cubic Ba2 O6 Sb1 Sr1 (Fm-3m, No. 225) by DFT (r2SCAN) -> occupation n_2p per O atom 5.2, occupied O 2p band center relative to the Fermi level -1.52 eV
tetragonal As2 Ba2 Cd2 O1 (I4/mmm, No. 139) by DFT (LDA) -> DOS within ~0.2 eV of EF 0.158 states/eV per atom
monoclinic Ta₂O₅(100)/cubic HfO₂(110) heterostructure by r²SCAN+rVV10 with HSE06 band edges -> valence band offset of the film with respect to the substrate -0.20 eV, conduction band offset of the film with respect to the substrate -0.94 eV
Co2Ni2Ga (R-3m) by DFT (r2SCAN) -> occupation n_4p per Ga atom 2.8, occupied Ga 4p band center relative to the Fermi level -4.22 eV
R-3m KLaS2(10-11) on Pnma Sr2Si(001) by r²SCAN+rVV10 with HSE06 band edges -> valence band offset of the film with respect to the substrate -2.61 eV, conduction band offset of the film with respect to the substrate 0.04 eV
orthorhombic Fe5 Mo1 Ti6 (Cmmm, No. 65) by DFT (r2SCAN) -> occupation n_3d per Ti atom 2.9, occupied Ti 3d band center relative to the Fermi level -1.79 eV, occupation n_4d per Mo atom 5.6, occupied Mo 4d band center relative to the Fermi level -1.77 eV, occupation n_3d per Fe atom 6.9, occupied Fe 3d band center relative to the Fermi level -1.95 eV
trigonal Ge2 O6 Ti1 (P-31m, No. 162) by DFT (LDA) -> lowest zone-centre optic mode frequency (negative when imaginary) 157.9 1/cm, average ε∞ 5.841, long-wavelength refractive index n∞ averaged over polarisation directions 2.417, optical birefringence (extraordinary minus ordinary) 0.102
orthorhombic Fe1 Hf1 V1 (Imma, No. 74) by DFT (r2SCAN) -> plasma energy ħω_p 3.90 eV, square root of the mean-square Fermi velocity 3.84 ×10⁵ m/s, resistivity–mean free path product (ρλ) 12.9 ×10⁻¹⁶ Ω m², minimum unscreened plasma frequency 3.70 eV, maximum Drude plasma frequency 4.03 eV, ρλ along the most favorable axis 12.0 ×10⁻¹⁶ Ω m²
BaPr2Sc2O7 (P42/mnm) by hybrid DFT (HSE06) (remark: 4f levels left out) -> calculated bandgap 5.18 eV
CuBeGaSe3 (Cm) by phonons at Γ and the response to a field (r²SCAN) -> relative permittivity εr (static, AMSET input) 10.0, effective POP energy 37 meV
NaMgScI6 (P312) by SevenNet-l3i5+D3(BJ) (machine-learned potential) -> C44 7.40 GPa, Poisson's ratio νH in the Hill approximation 0.332, polycrystalline P-wave velocity 2.725 km s⁻¹, transverse acoustic velocity vT in polycrystalline form 1.368 km s⁻¹, θD from elastic constants 138.8 K
hexagonal As4 At1 O6 Rb1 (P6/mmm, No. 191) by hybrid DFT (HSE06) -> calculated minimum direct energy gap 3.76 eV, calculated band gap including spin-orbit coupling 2.99 eV, calculated spin-orbit-corrected direct band-gap energy 3.47 eV
monoclinic La2 Pa1 Rb2 S6 (C2/m, No. 12) by r²SCAN+rVV10 -> occupation n_5f per Pa atom 1.8, mean energy of the filled protactinium 5f states measured from the valence band edge -1.30 eV, occupation n_3p per S atom 4.7, mean energy of the filled sulfur 3p states measured from the valence band edge -3.33 eV
orthorhombic Au1 K3 Sn4(010) (Pmmn, No. 59), top layer K, then Sn, from the bulk band edges by hybrid DFT (HSE06) (remark: The ionisation energy lies outside the usual range, so it may be wrong) -> CBM depth below vacuum 1.08 eV
ZnSe (P42/mnm) by DFT (r2SCAN) -> r2SCAN band gap without spin-orbit coupling 2.01 eV; vs observed: ZnSe (F-43m): band gap 2.6 eV (0 K)
AgCu2AsS4 (I-4) by r²SCAN+rVV10 -> bulk modulus 78 GPa
zinc-blende ZnS, O hopping between interstitial positions, q=0 by DFT (r2SCAN) -> 3D migration energy barrier Em 1.45 eV
2H-WSe2 (P63/mmc), Se on W's site by r²SCAN+rVV10 with HSE06 band edges -> number of unpaired electrons in the 0 charge state 0.00, number of unpaired electrons in the -1 charge state 1, number of unpaired electrons in the -2 charge state 0.00
TiNi2Zn (Fm-3m) by DFT (r2SCAN) -> bulk modulus 179 GPa
AgZn2InTe4 (I-42m), N on Te's site by hybrid DFT (HSE06) -> (-/0) charge transition level above the VBM 0.05 eV, (-/0) charge transition level below the CBM 1.48 eV
orthorhombic La2 Ni1 Sn3 (Pmm2, No. 25) by DFT (r2SCAN) -> reflectance dip wavelength 400 nm, reflectance R(λ_dip) 42 %
cubic Ag1 Cr4 Ga1 Se8 (F-43m, No. 216), at a temperature of 300 K by DFT (r2SCAN) -> cutoff frequency for 50% of the phonon heat transport in 100 nm grains 50 1/cm, cutoff frequency for 90% of the phonon heat transport in 100 nm grains 126 1/cm
monoclinic Au1 O1 P2 Y2 (C2/m, No. 12) by DFT (r2SCAN) (remark: elastically unstable) -> 44 component of the elastic stiffness tensor in Voigt notation 35.6 GPa, 55 component of the elastic stiffness tensor in Voigt notation 15.9 GPa, 66 component of the elastic stiffness tensor in Voigt notation 15.6 GPa, 15 component of the elastic stiffness tensor in Voigt notation -23.3 GPa, 25 component of the elastic stiffness tensor in Voigt notation 0.2 GPa, 35 component of the elastic stiffness tensor in Voigt notation 2.9 GPa
rhombohedral Na8 O18 Si7 (R-3m, No. 166), missing O atom, 18h site at (0.08, 0.92, 0.09) by r²SCAN with HSE06 band edges (remark: The perfect crystal gains by a distortion that a defect or a carrier set off in another calculation, so it is probably unstable at 0 K, and these numbers are for the undistorted form) -> (+/2+) charge transition level above the VBM 2.40 eV, (+/2+) charge transition level below the CBM 4.11 eV, (0/+) charge transition level above the VBM 3.42 eV, (0/+) charge transition level below the CBM 3.08 eV, (-/0) charge transition level above the VBM 6.45 eV, (-/0) charge transition level below the CBM 0.06 eV